Computed values

InSnO₃ (P-31m), biaxially strained by -2.4% in the (0001) plane by GGA-PBEsol -> photon energy at which the absorption coefficient reaches 10 μm⁻¹ 2.734 eV, reflectance at 589 nm 16.74 %, n(589 nm) 2.353, extinction coefficient k at 589 nm 0.250, n(193 nm) 1.759, extinction coefficient k at 193 nm 0.783
Pt₄Zn₃Ga (I4/mmm) by PET-OMat-S (machine-learned potential) -> K0 174 GPa
amorphous Ti42Al29Hf29 oxide by r2SCAN+rVV10 (remark: a learned potential made the glass; this method failed its lab check; its conductivities tend to be low) -> thermal conductivity (Allen-Feldman, 100 K) 0.411 W/(m·K), thermal conductivity (Allen-Feldman, 150 K) 0.621 W/(m·K), thermal conductivity (Allen-Feldman, 200 K) 0.785 W/(m·K), thermal conductivity (Allen-Feldman, 250 K) 0.907 W/(m·K), thermal conductivity (Allen-Feldman, 400 K) 1.11 W/(m·K), thermal conductivity (Allen-Feldman, 500 K) 1.18 W/(m·K)
GaOF (P4₁2₁2), calculated at 300 K by r²SCAN -> median heat-carrier MFP 33 nm, median phonon group velocity (heat-carrying modes) 3.0 km/s, median relaxation time of heat-carrying phonons 9.0 ps
LiMgPdF₆ (P4₂nm) by r²SCAN -> splitting between the top valence band and the next same-spin band 0.00 eV, splitting between the highest spin-up and highest spin-down valence states 1.12 eV
Ni₃Pt (Cmcm) by r²SCAN -> DOS at the Fermi level (SOC included) 1.15 per eV per atom, SOC-corrected cohesive energy 4.72 eV per atom
Cu₂MgSiTeS₃ (Cm) by HSE -> computed band gap Eg 2.1 eV
Sr3MoO6 (C2/m) by revTPSS -> computed minimum direct band gap 2.507 eV
LaMg₄In₁₅ (P4/mmm) by r²SCAN -> modulus of rigidity (G) 11.3 GPa, E 31.3 GPa, Poisson's ratio 0.39, mass density 6.55 g/cm^3, hydrostatic bulk modulus 47.0 GPa, universal anisotropy index A^U 0.27
rock-salt yttrium nitride, calculated at 600 K by r²SCAN -> median heat-carrier MFP 14 nm, median phonon group velocity (heat-carrying modes) 4.1 km/s, median relaxation time of heat-carrying phonons 3.1 ps
Y₃Zn₂In (P4/mmm) by GGA-PBEsol -> wavenumber of the lowest-lying optical phonon at the Brillouin zone centre (negative if imaginary) 73.83 cm⁻¹
PdPtGe (P4/nmm), at the lattice parameters of PdNiGe by LDA (VWN) -> D(E) averaged from about 0.2 eV below to about 0.2 eV above EF 0.136 states/eV per atom